{"compound": "orthorhombic HfWRe2N6", "space_group": "No. 20", "method": "r²SCAN", "mass density [g/cm³]": 12.02, "cohesive energy [eV atom⁻¹]": 6.59}
{"compound": "β-Ga2O3", "system": "interstitial C atom (C_i)", "method": "r²SCAN with HSE06 band edges", "remark": "further charges may be stable", "full width at half maximum of the emission band at 300 K for hole capture at charge 0 [eV]": 0.77}
{"compound": "monoclinic SrCuInSe3", "space_group": "No. 11", "method": "r²SCAN+rVV10", "electron effective mass at 3° from the a axis [m0]": 0.18, "electron effective mass m_e* along the b direction [m0]": 0.19, "effective mass of electrons at an angle of 3° to the normal of the ab plane [m0]": 0.21}
{"compound": "triclinic Ba3Sr(C2O4)4", "space_group": "No. 1", "method": "r²SCAN shifted to the HSE06 gap", "static refractive index n(0)": 1.62, "ε_∞": 2.64, "589 nm refractive index": 1.64, "Δn (long-wavelength limit)": 0.252, "birefringence (λ = 589 nm)": 0.269, "Abbe's number": 51}
{"compound": "tetragonal Mg2GeSe4", "space_group": "No. 121", "method": "r²SCAN+rVV10", "magnitude of e²qQ/h at the Ge site [MHz]": 8.10, "maximum germanium nuclear quadrupole resonance (NQR) frequency [MHz]": 1.35, "Se-site V_zz [×10²¹ V/m²]": 32.4, "EFG asymmetry parameter η at the Se site": 0.26}
{"compound": "orthorhombic HgZnSe2", "space_group": "No. 31", "method": "r²SCAN+SOC", "remark": "The undoped crystal's own electrons and holes change the coefficient by 10 μV/K or more up to 10¹⁹ per cm³ at 600 K and up to 10¹⁹ at 900 K, and the second set's often at heavier doping and lower temperature too. Those values, of which some even have their sign reversed, hang on the gap, and on giving electrons and holes the same relaxation time. r2SCAN usually makes a gap too narrow", "undoped electrical conductivity over relaxation time along the c axis at 600 K [×10¹⁸ per Ω m s]": 0.13, "undoped electrical conductivity over relaxation time along the c axis at 900 K [×10¹⁸ per Ω m s]": 0.61}
{"compound": "hexagonal Hf4SnN3", "space_group": "No. 194", "method": "r²SCAN", "V/N [A^3/atom]": 14.1}
{"compound": "rhombohedral PbCr3(BO3)4", "space_group": "No. 155", "method": "r²SCAN+U", "6s orbital population per Pb atom (occupied states)": 1.7, "Pb 6s-band center vs. E_F (occupied states) [eV]": -5.61, "6p orbital population per Pb atom (occupied states)": 0.8, "Pb 6p-band center vs. E_F (occupied states) [eV]": -4.19, "3d orbital population per Cr atom (occupied states)": 4.0, "Cr 3d-band center vs. E_F (occupied states) [eV]": -2.36}